Calculated properties

According to r²SCAN+rVV10, non-crystalline gallium-selenium-sulfur (12 at.% Ga, 53 at.% Se and 35 at.% S) (remark: a learned potential made the glass) has a density (d) of 3.669 g/cc, an elastic modulus of 16.200 GPa, a ⟨CN⟩ of 2.330, an average bond length d_avg of 2.296 Å and an energy of formation of -0.100 eV per atom.

At the DFT (r2SCAN) level, MgAl2Se4 in P-42m shows a theoretical density of 3.696 g/cc, an avg. NN distance r_NN of 2.434 Å, an a of 5.464 Å, a cell length c of 5.932 Å and a mean distance between the aluminum site and the 4 closest atoms of 2.412 Å.

At the DFT (r2SCAN) level, LiSrMgSiN3 in C2/m shows a theoretical density of 3.63 g/cc, an energy relative to competing phases of 8 meV atom⁻¹ and an E_coh per atom of 4.59 eV per atom.

According to revTPSS, Y3Ni19B10 in C2/m has a theoretical density of 7.72 g/cc and a density of states at the Fermi energy of 0.54 per eV per atom.

At the DFT (r2SCAN) level, La5YGe4 in Cc shows a theoretical density of 5.94 g/cc, an energy relative to competing phases of 52 meV atom⁻¹, an E_coh per atom of 4.80 eV per atom and a density of states at the Fermi energy of 0.46 per eV per atom.

At the DFT-PBEsol level, FeMoSe4 in P2/c shows a theoretical density of 7.287 g/cc, an avg. NN distance r_NN of 2.336 Å, an a of 5.227 Å, a length of lattice vector b of 6.845 Å, a cell length c of 5.958 Å and an angle β between the conventional lattice vectors a and c of 90.97 °.

At the DFT (r2SCAN) level, amorphous iron-cobalt-boron (84 at.% Fe, 6 at.% Co and 10 at.% B) (remark: a learned potential made the glass) shows a mass per unit volume of 7.56 g/cc.

At the DFT (r2SCAN) level, Ti9Si5Te2 in P42/mcm shows a theoretical density of 5.24 g/cc, an energy relative to competing phases of 278 meV atom⁻¹, an E_coh per atom of 4.92 eV per atom and a density of states at the Fermi energy of 0.65 per eV per atom.

According to DFT (r2SCAN), TaGa2Ge2 in Cmcm has a theoretical density of 8.42 g/cc, an energy relative to competing phases of 75 meV atom⁻¹, an E_coh per atom of 4.36 eV per atom and a density of states at the Fermi energy of 0.24 per eV per atom.

According to r²SCAN+rVV10, Cs2GeO2Se in P2_1/m has a theoretical density of 4.24 g/cc, an energy relative to competing phases of 56 meV atom⁻¹ and an E_coh per atom of 3.97 eV per atom.

At the r²SCAN+rVV10 level, non-crystalline Sn24.7In4.6W3.6O67.1 (remark: a learned potential made the glass) shows a density (d) of 6.642 g/cc, an elastic modulus of 108.740 GPa, an average cation coordination number of 5.805, an average bond length d_avg of 2.060 Å and an energy of formation of -1.803 eV per atom.

According to r²SCAN+rVV10, BaCu2SiSe4 in I222 has a theoretical density of 5.09 g/cc. When BaCu2SiSe4 (trigonal) is measured, the density is 5.281 g/cm³ (single crystal, calculated from X-ray cell).